crystal & space group & case & method & result \\
\hline
CaInSn & P63/mmc & - & PBEsol & bulk elastic modulus 41 GPa \\
Er1 I1 Se1 & Pmmn & - & r2SCAN+rVV10 & Er 5d orbital occupancy per atom 1.8; Se 4p orbital occupancy per atom 4.7; VBM-referenced center of mass of the occupied Se 4p partial DOS -1.83 eV; I 5p orbital occupancy per atom 5.3; VBM-referenced center of mass of the occupied I 5p partial DOS -1.54 eV \\
C3 O2 Ti6 & C2/m & - & r²SCAN & unscreened free-electron (Drude) plasma energy 2.94 eV; minimum unscreened plasma energy over polarizations 2.63 eV; lowest-energy plasmon 11.61 eV; plasmonic figure of merit −ε′/ε″ at 633 nm 0.22; total solar absorptance of an opaque surface 42 %; visible light transmission (VLT) through a 10 nm film 33 % \\
Ag2 Bi1 La1 S4 & P2/m & - & r²SCAN & 11 component of the elastic stiffness tensor in Voigt notation 65.8 GPa; 12 component of the elastic stiffness tensor in Voigt notation 51.8 GPa; 13 component of the elastic stiffness tensor in Voigt notation 48.2 GPa; 22 component of the elastic stiffness tensor in Voigt notation 116 GPa; 23 component of the elastic stiffness tensor in Voigt notation 53.9 GPa; 33 component of the elastic stiffness tensor in Voigt notation 106 GPa \\
In1 Mn2 Y6 & Immm & - & r²SCAN & In 5p orbital occupancy per atom 2.7; mean energy of the filled indium 5p states measured from the Fermi level -1.63 eV \\
Cu2AsPO7 & Cm & - & r2SCAN shifted to the HSE06 gap & n$_∞$ 1.80; optical dielectric constant 3.24; refractive index n (λ = 589 nm) 1.84; long-wavelength birefringence 0.173; birefringence value (Δn) at λ = 589 nm 0.198; V-number 30 \\
Ge1 In4 La3 & I4/mcm & - & r²SCAN & La-5d N(E$_F$) per eV per La atom 0.83; La-4f N(E$_F$) per eV per La atom 0.11; In-5s N(E$_F$) per eV per In atom 0.036; In-5p N(E$_F$) per eV per In atom 0.43; Ge-4s N(E$_F$) per eV per Ge atom 0.004; Ge-4p N(E$_F$) per eV per Ge atom 0.90 \\
Ba2Ag6SnPb & Amm2 & - & HSE06 & formation enthalpy -0.3 eV atom⁻¹ \\
Ag3 Ca1 Ga2 & Cmmm & -1% biaxial strain in the (001) plane & HISS & calculated bandgap 0.0 eV \\
Au1 Bi1 Sr1(11$\bar{2}$0) & P$\bar{6}$m2 & 14.3 Å film & HSE06 & calculated bandgap 0.0 eV \\
Co1 In2 O6 Sn1 & R3 & at 300 K & r2SCAN+U & median mean free path Λ of thermal energy carriers 89 nm; median v$_g$ (heat carriers) 3.0 km s⁻¹; median τ$_{ph}$ (heat carriers) 21 ps \\
Bi2 I1 Nd1 O4 & P4/mmm & Pr atom occupying a Nd lattice site ($\mathrm{Pr_{Nd}}$), in the growth that favours it most & r2SCAN with HSE06 band edges & ΔH$_f$ (E$_F$ = E$_{VBM}$ + E$_g$/2) -0.03 eV \\
Fm$\bar{3}$m Rh(100)/I4$_1$/a CaMoO$_4$(001) & - & - & r2SCAN+rVV10 & minimum distance across the interface d$_{min}$ 2.01 Å; interface dipole potential 0.585 eV \\
tin(IV) pyrophosphate (SnP$_2$O$_7$) & P$\bar{1}$ & at 600 K & r²SCAN & a-axis κ$_{ph}$ within one 100 nm crystallite 1.9 W/m·K; single-grain lattice thermal conductivity κ$_l$ (b axis, 100 nm grain) 1.8 W/m·K; lattice contribution to the thermal conductivity along c within one grain of size 100 nm 1.6 W/m·K \\
O12 P4 Sn1 Zn1 & C2/c & - & r²SCAN & Zn 3d orbital occupancy per atom 10; VBM-referenced center of mass of the occupied Zn 3d partial DOS -4.95 eV; Sn 5s orbital occupancy per atom 1.9; VBM-referenced center of mass of the occupied Sn 5s partial DOS -3.07 eV; Sn 5p orbital occupancy per atom 0.8; VBM-referenced center of mass of the occupied Sn 5p partial DOS -5.41 eV \\
Tb2Ni2Al & Immm & (001) surface, no spin & r²SCAN & specific surface energy 1.2 J m-2 \\